[DFT (PBEsol)] Cr2Cu4Al5In3 [C2]: unit cell volume (28 atoms) = 454.6 Å³
[DFT (PBE)] Bi3O4Cl [C2/c]: unit cell volume (Z = 4) = 637.4 Å³
[DFT-LDA] CsBiSeTe [R3m]: unit cell volume (hexagonal axes) = 418.9 Å³, number of formula units Z = 3, volume per atom = 34.91 Å³
[DFT (r2SCAN)] Na3SeH [Pm-3m]: unit cell volume (Z = 1) = 91.05 Å³
[MACE-MPA-0 (machine-learned potential)] HfNbGe2O8 [P-4m2]: unit cell volume = 128.7 Å³, number of atoms in the cell = 12
[r²SCAN+rVV10] Al2Sn3N4 [R3m]: unit cell volume (hexagonal axes) = 389.1 Å³, number of atoms in the cell = 27, volume per atom = 14.41 Å³
[DFT (PBEsol)] Ga2InAs3 [P3m1]: unit cell volume (Z = 1) = 147.0 Å³
[DFT (PBEsol)] Sc6AlInN8 [Cm]: unit cell volume = 353.0 Å³, number of atoms in the cell = 32
[HSEsol] Co2CuAgAl4 [C222]: unit cell volume (16 atoms) = 201.6 Å³
[DFT (PBEsol)] FeCu3 [P4/mmm]: unit cell volume = 45.86 Å³, number of formula units Z = 1, volume per atom = 11.46 Å³
[DFT (r2SCAN)] CmB12 [Fm-3m]: unit cell volume (52 atoms) = 423.8 Å³
[DFT (r2SCAN)] Mn6Fe16Ge7 [Fm-3m]: unit cell volume = 1576 Å³, number of atoms in the cell = 116